Calculated properties

According to DFT (r2SCAN), Hg₂CdS₃ in C2, monoclinic has a unit cell volume (12 atoms) of 292.8 Å³.

At the DFT-PBEsol level, Ni₃AuSn₂Sb in P1, triclinic shows a unit cell volume (7 atoms) of 118.9 Å³.

At the DFT-PBEsol level, NaYOS in Pmm2, orthorhombic shows a volume of the conventional unit cell (4 atoms) of 89.52 Å³.

According to DFT-PBE, FePd in R3̄m, rhombohedral has a conventional cell volume (hexagonal axes) of 83.37 Å³, a number of atoms in the cell of 6 and a volume per atom of 13.90 Å³.